First-principles data

- BeCaB2O5 [P21/c]: r²SCAN K/μ 1.06, longitudinal elastic wave velocity (v_l) 7.19 km s⁻¹, v_t 4.65 km s⁻¹, Debye velocity 5.11 km s⁻¹, Θ_D 728 K, minimal lattice thermal conductivity (k_min) 2.1 W/(m·K)
- C15H13NiS4 [P-1]: r2SCAN+rVV10 shifted to the HSE06 gap index of refraction at 589 nm along a principal axis tilted 14° from b 1.73, n(589 nm) at 45° from the a axis 2.16, index of refraction at 589 nm for light polarized 35° from the c-axis 2.64